MgY2Rh2 (space group Immm), at 3 GPa by PBEsol+DMFT => electronic heat capacity coefficient γ 6.930 mJ/(mol K²)
Ta4Nb4Mo (space group I4/mmm) by PBEsol+DMFT => electronic heat capacity coefficient γ 25.866 mJ/(mol K²)
CoSc₂Si₂ (space group P4/mbm) by PBEsol+DMFT => electronic heat capacity coefficient γ 10.715 mJ/(mol K²)
MoCo3 (space group Pmmn), (100) surface, 8.0 Å film by PBEsol+DMFT => electronic heat capacity coefficient γ 35.336 mJ/(mol K²)
S₄VW (space group C2/m) by PBEsol+DMFT => electronic heat capacity coefficient γ 8.220 mJ/(mol K²)
Ti2GaSi2 (space group C2/m) by PBEsol+DMFT => electronic heat capacity coefficient γ 7.145 mJ/(mol K²)
CoCuMgZn (space group Pmmm) by PBEsol+DMFT => electronic heat capacity coefficient γ 6.488 mJ/(mol K²)
Co₈Fe (space group C2/m) by PBEsol+DMFT => electronic heat capacity coefficient γ 110.70 mJ/(mol K²)
PdNi2B (space group Cmcm) by PBEsol+DMFT => electronic heat capacity coefficient γ 7.332 mJ/(mol K²)
Ir3RuSe8 (space group R-3) by PBEsol+DMFT => electronic heat capacity coefficient γ 26.15 mJ/(mol K²)
AuFe₄Zr (space group F4̄3m) by PBEsol+DMFT => electronic heat capacity coefficient γ 193.98 mJ/(mol K²)
NbS2 (space group Cm) by PBEsol+DMFT => electronic heat capacity coefficient γ 7.464 mJ/(mol K²); vs expt.: NbS2 (phase not stated): Sommerfeld coefficient 10.71 mJ/(mol K²)
BaLaO₆Ti₂ (space group P4/mmm), pressurized to 10 GPa by PBEsol+DMFT => electronic heat capacity coefficient γ 10.39 mJ/(mol K²)
Al₃Ir₂NiTi₃ (space group P6̄2m) by PBEsol+DMFT => electronic heat capacity coefficient γ 5.085 mJ/(mol K²)
Cr₆Zr₇ (space group R3̄m) by PBEsol+DMFT => electronic heat capacity coefficient γ 48.30 mJ/(mol K²)
Al₄CoPt₃ (space group R3) by PBEsol+DMFT => electronic heat capacity coefficient γ 17.856 mJ/(mol K²)